{"compound": "intermetallic Ba2Pt2In3", "space_group": "C2/m", "method": "DFT (r2SCAN)", "interband ε2 (0.5 eV)": 41, "interband ε2 (0.75 eV)": 34, "interband ε2 (1 eV)": 30, "interband ε2 (1.25 eV)": 23, "interband ε2 (1.5 eV)": 19, "interband ε2 (2 eV)": 17}
{"compound": "KNpS3", "space_group": "Pm-3m", "method": "r2SCAN+rVV10", "interband ε2 (3 eV)": 6.9, "interband ε2 (5 eV)": 3.4}